Simulation summary

DFT (r2SCAN) gives TaCo2Al5 [No. 139] a modulus of elasticity in shear of 117 GPa, a Young's modulus (Y) of 283 GPa, a Poisson's ratio (μ) of 0.21, a mass density of 6.68 g/cc, a bulk modulus of elasticity of 161 GPa and a universal elastic anisotropy (A_U) of 0.11.

DFT (r2SCAN) predicts that ReCu3Si8P12 [No. 1] has a modulus of elasticity in shear of 55 GPa and a Young's modulus (Y) of 141 GPa.

DFT (r2SCAN) predicts that VMoPt4 [No. 47] has a modulus of elasticity in shear of 135 GPa, a Young's modulus (Y) of 347 GPa, a Poisson's ratio (μ) of 0.29, a mass density of 17.3 g/cc, a bulk modulus of elasticity of 269 GPa and a universal elastic anisotropy (A_U) of 0.53.

r2SCAN+rVV10 predicts that Mg2AlVN4 [No. 82] has a modulus of elasticity in shear of 80 GPa and a Young's modulus (Y) of 205 GPa.

DFT (r2SCAN) gives CaMg2Sn2 [I4/mmm] a modulus of elasticity in shear of 9.3 GPa, a Young's modulus (Y) of 26.1 GPa, a Poisson's ratio (μ) of 0.40, a mass density of 4.02 g/cc, a bulk modulus of elasticity of 43.5 GPa and a universal elastic anisotropy (A_U) of 13.

DFT (r2SCAN) predicts that HfNb3Ga2C2 [P3m1] has a modulus of elasticity in shear of 112 GPa, a Young's modulus (Y) of 279 GPa, a Poisson's ratio (μ) of 0.24, a mass density of 8.69 g/cc, a bulk modulus of elasticity of 180 GPa and a universal elastic anisotropy (A_U) of 0.13.

DFT (r2SCAN) gives CaMn3N3 [No. 11] a modulus of elasticity in shear of 75.9 GPa, a Young's modulus (Y) of 183 GPa, a Poisson's ratio (μ) of 0.20, a mass density of 5.06 g/cc, a bulk modulus of elasticity of 102 GPa and a universal elastic anisotropy (A_U) of 0.15.

r2SCAN+rVV10 predicts that Ag2ZnSnTe3S [No. 8] has a modulus of elasticity in shear of 15.0 GPa, a Young's modulus (Y) of 41.0 GPa, a Poisson's ratio (μ) of 0.36, a mass density of 5.82 g/cc, a bulk modulus of elasticity of 49.8 GPa and a universal elastic anisotropy (A_U) of 1.0.

DFT (r2SCAN) predicts that SmMn4Al8 [No. 139] has a modulus of elasticity in shear of 80 GPa and a Young's modulus (Y) of 188 GPa.

DFT (r2SCAN) predicts that CaAg2Te2 [No. 164] has a modulus of elasticity in shear of 16 GPa and a Young's modulus (Y) of 42 GPa.

DFT (r2SCAN) gives Sc4SnAsSe2 [P2/m] a modulus of elasticity in shear of 49.4 GPa, a Young's modulus (Y) of 123 GPa, a Poisson's ratio (μ) of 0.24, a mass density of 5.06 g/cc, a bulk modulus of elasticity of 78.3 GPa and a universal elastic anisotropy (A_U) of 0.51.

DFT (r2SCAN) predicts that ZrNbO4 [No. 2] has a modulus of elasticity in shear of 89 GPa and a Young's modulus (Y) of 235 GPa.